{"compound": "CuTa2O6", "space_group": "Cmmm", "method": "SevenNet-l3i5 (machine-learned potential)", "remark": "without LO-TO splitting", "highest phonon wavenumber at q = 0 (without LO–TO splitting) [cm^-1]": 850}
{"compound": "Ba3Rh2WO9", "space_group": "P6_3/mmc, no. 194", "method": "r²SCAN", "remark": "without LO-TO splitting", "highest phonon wavenumber at q = 0 (without LO–TO splitting) [cm^-1]": 832}